Computed values

At the r²SCAN level, Pt$_{3}$Ba$_{2}$O$_{8}$ (space group C2/m) shows a shear modulus of 33.1 GPa, a Young's modulus of 90.7 GPa, a Poisson ratio of 0.37, a density of 8.22 g/cm³, a hydrostatic bulk modulus of 114 GPa and a universal anisotropy index of 1.3.
According to r²SCAN+rVV10, BiLa$_{4}$Te$_{2}$S (space group P2/m) has an absorption of a small sphere in water (400 to 700 nm) of 13 μm²/μm³ and an absorption of a small sphere in water (700 to 1350 nm) of 17 μm²/μm³.
According to HSE, CuYOSe (space group P4/nmm) has a hole mass (harmonic mean over directions) of 0.568 m_e.
According to r²SCAN, Cr$_{2}$VC$_{2}$ (space group Cmcm) has a field gradient Vzz (V) of -2.83 ×10²¹ V/m², a field gradient's asymmetry (V) of 0.27, a quadrupole coupling size (V) of 3.56 MHz, a highest NQR line (V) of 0.757 MHz, a field gradient Vzz (Cr) of 2.69 ×10²¹ V/m² and a field gradient's asymmetry (Cr) of 0.52.